r²SCAN predicts that Sn2SeS [#26] has a refractive indices for light polarised (along a) of 3.842, a refractive indices for light polarised (along b) of 3.590 and a refractive indices for light polarised (along c) of 3.730.

r²SCAN predicts that CaCu2SiSe4 [#121] has a refractive indices for light polarised (across c) of 2.664 and a refractive indices for light polarised (along c) of 2.603.

r2SCAN and r2SCAN+rVV10 gives chalcopyrite MgSnAs2 [#122] a refractive indices for light polarised (across c) of 3.069 and a refractive indices for light polarised (along c) of 3.188.

r2SCAN and r2SCAN+rVV10 predicts that Ge4TeSe3 [#31] has a refractive indices for light polarised (along a) of 6.159, a refractive indices for light polarised (along b) of 5.156 and a refractive indices for light polarised (along c) of 5.032.

r²SCAN gives WMoS4 [#187] a refractive indices for light polarised (across c) of 3.731 and a refractive indices for light polarised (along c) of 2.367.

r²SCAN predicts that Y2Ag2Te3Se [#8] has a refractive indices for light polarised (at θ = 2° from z and φ = 180° from x) of 2.987, a refractive indices for light polarised (at θ = 88° from z and φ = 0° from x) of 3.093 and a refractive indices for light polarised (along b) of 3.122.

r²SCAN predicts that TlZnAsO4 [#4] has a refractive indices for light polarised (at θ = 42° from z and φ = 180° from x) of 1.877, a refractive indices for light polarised (at θ = 48° from z and φ = 0° from x) of 1.883 and a refractive indices for light polarised (along b) of 1.885.

r²SCAN predicts that MgInAlF6 [#149] has a refractive indices for light polarised (across c) of 1.526 and a refractive indices for light polarised (along c) of 1.527.

r²SCAN gives BaSbAsO6 [#149] a refractive indices for light polarised (across c) of 1.855 and a refractive indices for light polarised (along c) of 1.727.

r2SCAN and r2SCAN+rVV10 predicts that Ba4SbPO [#107] has a refractive indices for light polarised (across c) of 2.766 and a refractive indices for light polarised (along c) of 2.716.

r²SCAN predicts that Bi3(Se2O5)(SeO3)3F [P21] has a refractive indices for light polarised (at θ = 60° from z and φ = 180° from x) of 1.935, a refractive indices for light polarised (along b) of 1.984 and a refractive indices for light polarised (at θ = 30° from z and φ = 0° from x) of 1.996.

r²SCAN predicts that Rb3V5O14 [#157] has a refractive indices for light polarised (across c) of 2.158 and a refractive indices for light polarised (along c) of 1.661.